## Ba2Mg3F10 in C2/m, K on Ba's site, site 4i at 0.11 0 0.72, in the growth that favours it most
r2SCAN with HSE06 band edges results
remark: further charges may be stable
defect formation energy E^f for a mid-gap Fermi level: -1.61 eV

## AcAl4 in P-6m2
r2SCAN results
magnetic moment: 0.00 μB per atom

## NaHf3N4 (sodium hafnium nitride) in R-3m, No. 166
PBEsol results
density: 10.49 g/cm3
decomposition energy (negative if stable): 20 meV/atom
total density of states (TDOS) at EF: 0.15 per eV per atom

## intermetallic Ca8Mg2Sn in Immm, No. 71
r2SCAN results
ρλ along the worst axis: 43.4 ×10⁻¹⁶ Ω m²

## spinel Ga2MgO4 in Fd-3m, No. 227
r2SCAN results
formation energy: -2.37 eV per atom

## orthorhombic MnO3Tb
PBE+D3 results
formation energy: -2.72 eV per atom

## CuS7SiY3 in P63, No. 173
r2SCAN results
average Y vibrational frequency ωav: 135 cm⁻¹
average Cu vibrational frequency ωav: 149 cm⁻¹
average Si vibrational frequency ωav: 398 cm⁻¹
average S vibrational frequency ωav: 255 cm⁻¹

## double perovskite La2MgO6Ti, small electron polaron
r2SCAN results
trapping energy E_trap: 0.62 eV
Ec − Et: 1.50 eV
distortion energy E_dist: 0.88 eV
barrier height for site-to-site hopping: 0.27 eV

## zircon-type ScAsO4 in I41/amd, temperature: 300
Boltzmann equation in r2SCAN results
Tr(κL)/3 at 300 K from DFT (r2SCAN) and the Boltzmann transport equation: 10.30 W/(m K)
lowest directional κL at 300 K (r2SCAN, phonon BTE): 9.50 W/(m K)
ratio of maximum to minimum directional lattice thermal conductivity at 300 K from the Boltzmann transport equation with the r2SCAN functional: 1.25
average phonon linewidth-to-frequency ratio at 300 K from the Boltzmann transport equation with r2SCAN: 1.65 %
off-diagonal share of the lattice thermal conductivity at 300 K from r2SCAN Boltzmann transport: 4.83 %

## MnFe2Ge2 (manganese iron germanide) in Pmma, No. 51
r2SCAN results
remark: metallic, and in good metals electrons carry most of the heat
B/G ratio: 1.57
longitudinal wave speed cL: 5.28 km/s
transverse sound velocity: 3.10 km/s
average speed of sound: 3.43 km/s
θ_Debye: 423 K
minimum lattice contribution to the thermal conductivity: 1.1 W/(m K)

## Ag2GeMgO4 in I-4, No. 82, Li incorporated on the Mg sublattice, in equilibrium with the phases into which the crystal would decompose
r2SCAN with HSE06 band edges results
remark: further charges may be stable
defect formation energy E^f for a mid-gap Fermi level: 0.66 eV

## intermetallic Gd5Ir2(100) in C2/c, No. 15, Gd-terminated, with Ir beneath
r2SCAN results
on-site magnetic moment μ of the outermost Gd atoms: 7.29 Bohr magnetons

## GeIrO3 in Pm, No. 6
r2SCAN results
largest atomic magnetic moment: 0.24 Bohr magnetons
μ_0M_s: 0.00 T
Fermi-level spin polarization magnitude: 0.00 %
ferromagnetic stabilization energy relative to the lowest competing magnetic order: -5 meV per magnetic atom

## BiSO in I4/mmm
SG4 results
calculated bandgap energy: 0.27 eV

## CsCuTcBr6 (cesium copper technetium bromide) in P312, No. 149
r2SCAN+rVV10 results
splitting between the top valence band and the next same-spin band: 0.02 eV

## MnAl2O4 (manganese aluminum oxide) in Imma, No. 74
HSE06 results
largest magnitude of the magnetisation integrated over one Mn-centred atomic sphere: 4.15 Bohr magnetons
observed: MnAl2O4 (cubic, Fd-3m): ordered moment 3.91 μB (for Mn, 4.2 K)

## La4PdGe (lanthanum palladium germanide) in Pmmn, No. 59
r2SCAN results
ρλ along the worst axis: 29.3 ×10⁻¹⁶ Ω m²

## Ba2BiVO6 in Cmc21
r2SCAN results
mean atoms-in-molecules (AIM) basin volume for Ba: 25.4 Å³
mean atoms-in-molecules (AIM) basin volume for Bi: 23.6 Å³
mean atoms-in-molecules (AIM) basin volume for V: 7.8 Å³
mean atoms-in-molecules (AIM) basin volume for O: 17.7 Å³

## B4C in Cm, No. 8, B 1s XPS peak, reference: ZrB2, in space group 191
r2SCAN results
binding energy with respect to the top of the valence band: 187.16 eV
core-level binding energy shift: -0.74 eV
initial-state CLS: -1.61 eV
BE shift due to core-hole screening: 0.87 eV

## Al4CdGa4Li3Ti4 in Fmm2, No. 42
PBEsol results
electronic density of states near the Fermi level (within about 0.4 eV): 0.408 states/eV per atom
ΔH_mix relative to CdTiAlGa (Pmm2) and LiTiAlGa (Pmm2): 7.348 meV/atom

## BiC3Zr4 in P63/mmc, No. 194
r2SCAN results
magnetic moment: 0.00 μB per atom

## Tl2NiRh3F12 (thallium nickel rhodium fluoride) in R-3m, No. 166
r2SCAN+U results
Tl 6s contribution to N(EF) in states per eV per Tl atom: 0.002
Tl 6p contribution to N(EF) in states per eV per Tl atom: 0.015
Ni 3d contribution to N(EF) in states per eV per Ni atom: 0.012
Rh 4d contribution to N(EF) in states per eV per Rh atom: 1.08
F 2p contribution to N(EF) in states per eV per F atom: 0.077

## TbScO3 in Pnma
r2SCAN results
hole eff. mass (b direction): 0.69 m_e
c-axis hole mass mh,c: 4.3 m_e
hole effective mass along a: 4.5 m_e

## intermetallic LaPtAl in P-62m, No. 189
r2SCAN results
L* (CIELAB colour): 77
CIELAB red-green coordinate a*: -3
b* (CIELAB color): 4
chroma C*: 5